Calculated properties

Q: What does DFT (PBEsol) give for Sc$_2$SiSe (C2/m, monoclinic)?
A: The unit-cell volume is 158.1 Å³ and the number of formula units Z is 2.

Q: What does r2SCANh give for LuAg$_8$Zn$_{16}$Al$_7$O$_{32}$ (I$\bar{4}$2m, tetragonal)?
A: The unit-cell volume is 1569 Å³, the number of atoms in the cell is 128 and the volume per atom is 12.26 Å³.

Task: estimate the r2SCAN meta-GGA result for HoPt$_2$Si (Pnma, orthorhombic).
Answer: unit-cell volume (16 atoms) 275.7 Å³

Task: estimate the DFT (PBE) result for pilsenite (Bi$_4$Te$_3$).
Answer: unit-cell volume (hexagonal axes) 755.9 Å³ and number of formula units Z 3

Q: What does PET-OMAD-S (machine-learned potential) give for Ge3Si2 (R3m)?
A: The unit-cell volume (hexagonal axes) is 646.4 Å³ and the number of formula units Z is 6.

Q: What does PBE+U give for NaNiVF$_6$ (P4$_2$nm, tetragonal)?
A: The unit-cell volume is 226.4 Å³ and the number of formula units Z is 2.

Q: What does DFT-LDA give for In2AlAsSb2 (P3m1)?
A: The unit-cell volume is 355.5 Å³ and the number of atoms in the cell is 12.

Task: estimate the r2SCAN meta-GGA result for SrIrGa$_3$ (Cmcm, orthorhombic).
Answer: unit-cell volume (20 atoms) 399.8 Å³ and volume per atom 19.99 Å³

Task: estimate the DFT-LDA result for CdI2-type hafnium(IV) selenide.
Answer: unit-cell volume 69.88 Å³, number of atoms in the cell 3 and volume per atom 23.29 Å³

Task: estimate the r2SCAN+rVV10 result for Li$_2$HgSiTe$_4$ (I$\bar{4}$2m, tetragonal).
Answer: unit-cell volume (16 atoms) 479.0 Å³ and volume per atom 29.94 Å³

Task: estimate the WC result for CsY$_2$TlSe$_4$ (P$\bar{6}$m2, hexagonal).
Answer: unit-cell volume (Z = 1) 235.4 Å³ and volume per atom 29.42 Å³

Task: estimate the HSE06 hybrid DFT result for Be$_2$HBO$_3$F$_2$ (P1, triclinic).
Answer: unit-cell volume (Z = 1) 92.70 Å³ and volume per atom 10.30 Å³

Q: What does r2SCAN+rVV10 give for Ga$_2$SnGeSe$_6$ (Fdd2, orthorhombic)?
A: The unit-cell volume is 4341 Å³ and the number of atoms in the cell is 160.

Task: estimate the DFT (PBEsol) result for Ta2WN3 (P-6m2).
Answer: unit-cell volume 62.59 Å³ and number of atoms in the cell 6

Task: estimate the r2SCAN0 result for Sr$_3$Y$_8$CuF$_{32}$ (P1, triclinic).
Answer: unit-cell volume (44 atoms) 571.6 Å³

Q: What does vdW-DF3-opt2 give for Ba2RhZn (P63/mmc)?
A: The unit-cell volume (Z = 2) is 281.4 Å³.

Q: What does r2SCAN+SOC give for SrCu$_2$Ag$_3$ (R3m, rhombohedral)?
A: The unit-cell volume (hexagonal axes) is 344.3 Å³ and the number of formula units Z is 3.

Q: What does r2SCAN meta-GGA give for BaIr$_2$B$_2$ (I4/mmm, tetragonal)?
A: The unit-cell volume (10 atoms) is 177.6 Å³.

Q: What does rev-vdW-DF2 give for SnSe (P4/nmm)?
A: The unit-cell volume (4 atoms) is 110.1 Å³.

Q: What does r2SCAN+rVV10 give for C$_{10}$H$_{14}$CrN$_2$NaO$_8$ (C2/c, monoclinic)?
A: The unit-cell volume (Z = 4) is 1247 Å³.

Task: estimate the r2SCAN meta-GGA result for Zr$_8$C$_3$O$_2$ (R$\bar{3}$m, rhombohedral).
Answer: unit-cell volume (hexagonal axes, Z = 3) 601.0 Å³ and volume per atom 15.41 Å³

Task: estimate the r2SCAN meta-GGA result for Cu$_2$NiSn (Pmmn, orthorhombic).
Answer: unit-cell volume 107.2 Å³ and number of atoms in the cell 8

Task: estimate the r2SCAN meta-GGA result for the neodymium rhodium silicide NdRh2Si2 (I4/mmm).
Answer: unit-cell volume 169.6 Å³, number of formula units Z 2 and volume per atom 16.96 Å³

Task: estimate the r2SCAN meta-GGA result for Pb$_2$Fe$_2$OS$_2$F$_2$ (I4/mmm, tetragonal).
Answer: unit-cell volume (18 atoms) 296.6 Å³

Q: What does EAM (force field) give for NiPt$_3$Cu$_8$ (P$\bar{3}$m1, trigonal)?
A: The unit-cell volume is 144.1 Å³ and the number of atoms in the cell is 12.

Q: What does PET-MAD-S 1.6 (machine-learned potential) give for Pb2SnS2Se (Imm2)?
A: The unit-cell volume is 324.4 Å³ and the number of atoms in the cell is 12.

Q: What does r2SCAN meta-GGA give for CrAl$_3$ (P6$_3$/mmc, hexagonal) (remark: doubtful)?
A: The unit-cell volume is 118.9 Å³ and the number of formula units Z is 2.

Q: What does MACE-MPA-0 (machine-learned potential) give for bismuth orthotantalate (Cmmm, orthorhombic)?
A: The unit-cell volume is 174.7 Å³ and the number of formula units Z is 2.

Task: estimate the DFT (PBEsol) result for NaTlZn$_2$F$_6$ (Pmm2, orthorhombic).
Answer: unit-cell volume 134.0 Å³, number of atoms in the cell 10 and volume per atom 13.40 Å³

Q: What does r2SCAN meta-GGA give for TiPdNiAl (F$\bar{4}$3m, cubic)?
A: The unit-cell volume (Z = 4) is 221.3 Å³ and the volume per atom is 13.83 Å³.

Task: estimate the r2SCAN meta-GGA result for Ti4Mo3Pt (Pmmm).
Answer: unit-cell volume (Z = 1) 124.6 Å³ and volume per atom 15.58 Å³

Q: What does MACE-MPA-0 (machine-learned potential) give for MoZn$_4$Cd$_2$ (I4/mmm, tetragonal)?
A: The unit-cell volume (Z = 2) is 253.4 Å³ and the volume per atom is 18.10 Å³.